With PBEsol+DMFT, we obtain for cubic magnesium titanium carbide MgTi3C (No. 221) (in the MgZr3C lattice) an electronic heat capacity coefficient γ of 12.920 mJ/(mol K²).
With r2SCAN+U, we obtain for Fe7Nb(PO4)12 (P1) an energy above hull of 155 meV/atom, a states at Fermi level of 0.24 per eV per atom, an unenhanced Sommerfeld coefficient of 37.4 mJ/(mol K²) and a density of 3.06 g/cm³.
With r2SCAN+U, we obtain for rhombohedral sodium cerium bromide NaCe3Br8 (No. 166) an energy above hull of 70 meV/atom, a states at Fermi level of 0.75 per eV per atom, an unenhanced Sommerfeld coefficient of 21.2 mJ/(mol K²) and a density of 4.14 g/cm³.
With r2SCAN, we obtain for orthorhombic terbium nickel boride Tb2Ni3B6 (No. 65) an energy above hull of 14 meV/atom, a states at Fermi level of 0.31 per eV per atom, an unenhanced Sommerfeld coefficient of 8.1 mJ/(mol K²), a density of 8.01 g/cm³ and a net moment without 4f moments of 0.57 μB per formula unit.
Calculations on beta-Sn (I41/amd) with r2SCAN yield an energy above hull of 126 meV/atom, a cohesive energy of 3.13 eV/atom, a states at Fermi level of 0.44 per eV per atom, an unenhanced Sommerfeld coefficient of 1.03 mJ/(mol K²), a density of 7.15 g/cm³ and a formation energy with spin-orbit coupling of 0.128 eV/atom. As measured, it has a cohesive energy of 3.13 eV per atom (white tin, heat of sublimation), a Sommerfeld coefficient of 1.78 mJ/(mol K²) (β (white)) and a density of 7.265 g/cm³ (white). As measured, Sn (grey, Fd-3m) has a formation enthalpy of -2 kJ/mol (298 K).
With PBEsol+DMFT, we obtain for orthorhombic iridium platinum nickel silicide IrPtNiSi3 (No. 25) an electronic heat capacity coefficient γ of 6.330 mJ/(mol K²).
With PBEsol, we obtain for trigonal mercury zinc sulfide HgZnS2 (No. 156) an entropy at 298.15 K of 148.00 J/(mol K).
With r2SCAN, we obtain for tetragonal Pd4Cu3Sn intermetallic (No. 123) an energy above hull of 15 meV/atom, a cohesive energy of 4.20 eV/atom, a states at Fermi level of 0.28 per eV per atom, an unenhanced Sommerfeld coefficient of 5.20 mJ/(mol K²), a density of 10.7 g/cm³ and a formation energy with spin-orbit coupling of -0.283 eV/atom.